Computed values

hexagonal YNi2Sb (P6_3/mmc, hexagonal) was studied in r²SCAN, where its field gradient Vzz (Y) equals -1.66 ×10²¹ V/m², its field gradient's asymmetry (Y) equals 0.00, its field gradient Vzz (Ni) equals -2.36 ×10²¹ V/m², its field gradient's asymmetry (Ni) equals 0.00, its quadrupole coupling size (Ni) equals 9.26 MHz and its highest NQR line (Ni) equals 4.63 MHz.

Within r²SCAN, the tetragonal MnFe2Pt (100) surface (I4/mmm, tetragonal) (7.2 Å slab) (remark: not the ground state; doubtful: it includes the strain energy of another functional's geometry) is found to have a surface energy of 2.04 J/m2.

Within HSE, NbOF3 (P212121) is found to have a computed least direct gap of 5.43 eV.

Within OFR2, rhombohedral Y4PdAu2Zn (R-3m, rhombohedral) is found to have a density of states within about 0.2 eV of the Fermi level of 0.576 states/eV per atom.

Within r²SCAN, ZrNiIr (P63/mmc) is found to have an elastic constant (C11) of 323 GPa, an elastic constant (C12) of 217 GPa, an elastic constant (C13) of 125 GPa, an elastic constant (C33) of 414 GPa and an elastic constant (C44) of 64.7 GPa.

tetragonal Ba4SnBi (I4_1/amd, tetragonal) was studied in r²SCAN, where its field gradient Vzz (Ba) equals -2.27 ×10²¹ V/m², its field gradient's asymmetry (Ba) equals 0.70, its quadrupole coupling size (Ba) equals 13.0 MHz, its highest NQR line (Ba) equals 6.99 MHz, its field gradient Vzz (Sn) equals 0.30 ×10²¹ V/m² and its field gradient's asymmetry (Sn) equals 0.00.

trigonal Au2Cd3 (P-3m1, trigonal) was studied in HSE, where its formation energy equals -0.21 eV/atom.

rhombohedral TlTbSe2 (R-3m, rhombohedral) (600 K) was studied in r²SCAN+rVV10, where its lattice thermal conductivity equals 0.75 W/(m K), its isotopically pure lattice thermal conductivity equals 0.75 W/(m K), its lattice thermal conductivity in 100 nm grains equals 0.63 W/(m K), its lattice thermal diffusivity equals 0.52 mm²/s, its isochoric heat capacity equals 1.44 MJ/(m³ K) and its heat capacity weighted anharmonic linewidth percent of frequency equals 6.7.